{"compound": "GaP", "method": "DFT-r2SCAN", "unit cell volume (Z = 4) [Å³]": 162.0}
{"compound": "AlFeMn2", "space_group": "#225", "method": "PET-OMat-S (machine-learned potential)", "remark": "not the ground state", "unit cell volume (16 atoms) [Å³]": 195.1, "volume per atom [Å³]": 12.19}
{"compound": "Pb4S3Te", "space_group": "#65", "method": "DFT (LDA)", "unit cell volume [Å³]": 421.3, "number of formula units Z": 2, "volume per atom [Å³]": 26.33}
{"compound": "NdNi2Bi2", "space_group": "P4/nmm", "method": "DFT-r2SCAN", "unit cell volume (Z = 2) [Å³]": 215.9}
{"compound": "VCrCl4", "space_group": "#15", "method": "r2SCAN+U+rVV10", "unit cell volume (Z = 4) [Å³]": 535.2}
{"compound": "RuMn5", "space_group": "#189", "method": "PET-OMat-S (machine-learned potential)", "unit cell volume [Å³]": 67.30, "number of formula units Z": 1}
{"compound": "Y7Te8I5", "space_group": "#44", "method": "r2SCAN+rVV10", "unit cell volume (40 atoms) [Å³]": 1496}
{"compound": "NaPCO", "space_group": "#148", "method": "DFT-r2SCAN", "unit cell volume (hexagonal axes) [Å³]": 1147, "number of atoms in the cell": 72}
{"compound": "MgBa3O4", "space_group": "#47", "method": "DFT-r2SCAN", "unit cell volume (8 atoms) [Å³]": 148.6}
{"compound": "RuPb2Cl8", "space_group": "#12", "method": "r2SCAN+rVV10", "unit cell volume (22 atoms) [Å³]": 598.4}
{"compound": "UHgKBr6", "space_group": "#163", "method": "r2SCAN+U", "unit cell volume (18 atoms) [Å³]": 765.9}
{"compound": "HfSnO4", "space_group": "C2/m", "method": "SevenNet-0 (machine-learned potential)", "unit cell volume [Å³]": 340.9, "number of formula units Z": 4}
{"compound": "SnHf2", "space_group": "#65", "method": "DFT-HSE06", "unit cell volume (12 atoms) [Å³]": 259.7}
{"compound": "SnNi2Ag", "space_group": "#123", "method": "PET-OMat-S (machine-learned potential)", "unit cell volume (4 atoms) [Å³]": 59.16, "volume per atom [Å³]": 14.79}
{"compound": "AuRb4I2Cl", "space_group": "#10", "method": "r2SCAN+rVV10", "unit cell volume [Å³]": 342.8, "number of formula units Z": 1, "volume per atom [Å³]": 42.85}
{"compound": "ZnRu2La6", "space_group": "#12", "method": "MACE-MPA-0 (machine-learned potential)", "unit cell volume [Å³]": 515.4, "number of formula units Z": 2}